PET-OMat-S (machine-learned potential) run on Gd3CI3 (P21/m, monoclinic), point defect Zr_Gd (3-fold site), 1 in 12 finished: ΔE_sub = 0.62 eV
DFT (r2SCAN) run on GaIn3As3Sb (Pm, monoclinic), point defect Cd_In (next to 2 As and 2 Sb), 1 in 12 finished: ΔE_sub = 0.70 eV
PET-MAD-S 1.6 (machine-learned potential) run on La2Ir4AsP3 (P-4m2), Ge substituting for As, 1 in 4 finished: ΔE_sub = 0.09 eV
hybrid DFT (HSE06) run on Ni7PdGe4 (Pm, monoclinic), point defect Ir_Ni (site 2 of 7), 1 in 14 finished: ΔE_sub = -0.02 eV
rev-vdW-DF2 run on TiHfTe4 (P-3m1, trigonal), point defect As_Te (site 2 of 4), 1 in 24 finished: ΔE_sub = 0.74 eV
DFT (r2SCAN) run on PbNbF6 (Fm-3m), V substituting for Nb, 1 in 4 (remark: doubtful: the cells may differ in a second way, such as a distortion that only some of them made, so their differences needn't come from the stated change) finished: ΔE_sub = -2.18 eV
hybrid DFT (HSE06) run on PtLa2As2 (P63/mmc, hexagonal), point defect Sn_As (6-fold site), 1 in 12 finished: ΔE_sub = 2.56 eV
PET-OMAD-S (machine-learned potential) run on Pb7S2Se3Te2 (P-1, triclinic), point defect I_Se (site 1 of 2), 1 in 6 finished: ΔE_sub = 0.15 eV